At the r²SCAN+rVV10 level, rhombohedral Cs2B12Br12 [#148] shows a dE_g/dP of -63.6 meV/GPa, a calculated slope of Eg versus the natural logarithm of volume of 0.64 eV, a calculated rate of change of the minimum vertical gap with the natural logarithm of volume of 0.50 eV and a B of 10.1 GPa.

At the r²SCAN+U level, triclinic Ca2ZrMoO6 [#2] shows a dE_g/dP of -4.0 meV/GPa, a calculated slope of Eg versus the natural logarithm of volume of 0.68 eV, a calculated rate of change of the minimum vertical gap with the natural logarithm of volume of 0.43 eV, a logarithmic derivative of the magnetic moment with respect to volume of 0.23 and a B of 171 GPa.

At the r2SCAN meta-GGA level, trigonal LaGa(PO4)2 [#147] shows a dE_g/dP of 54.6 meV/GPa, a calculated slope of Eg versus the natural logarithm of volume of -3.82 eV, a calculated rate of change of the minimum vertical gap with the natural logarithm of volume of -4.17 eV and a B of 70.0 GPa.

According to r²SCAN+rVV10, orthorhombic AuAlSe2 [#72] has a dE_g/dP of -137 meV/GPa, a calculated slope of Eg versus the natural logarithm of volume of 3.35 eV, a calculated rate of change of the minimum vertical gap with the natural logarithm of volume of 3.48 eV and a B of 24.4 GPa.

At the r²SCAN+rVV10 level, C10H10N2O4 [P21/c] shows a dE_g/dP of -116 meV/GPa, a calculated slope of Eg versus the natural logarithm of volume of 1.24 eV, a calculated rate of change of the minimum vertical gap with the natural logarithm of volume of 1.25 eV and a B of 10.7 GPa.

At the r2SCAN meta-GGA level, orthorhombic Sm2ZrS5 [#62] (remark: 4f levels left out) shows a dE_g/dP of -15.0 meV/GPa, a calculated slope of Eg versus the natural logarithm of volume of 1.29 eV, a calculated rate of change of the minimum vertical gap with the natural logarithm of volume of 1.29 eV and a B of 86.4 GPa.

At the r²SCAN+rVV10 level, cubic Sc2SnSe4 [#227] shows a dE_g/dP of -70.8 meV/GPa, a calculated slope of Eg versus the natural logarithm of volume of 3.92 eV, a calculated rate of change of the minimum vertical gap with the natural logarithm of volume of 3.16 eV and a B of 55.4 GPa.

At the r²SCAN+rVV10 level, tetragonal ordered Sr0.25Ca0.75Se [#123] shows a dE_g/dP of -45.6 meV/GPa, a calculated slope of Eg versus the natural logarithm of volume of 2.36 eV, a calculated rate of change of the minimum vertical gap with the natural logarithm of volume of 2.36 eV and a B of 51.7 GPa.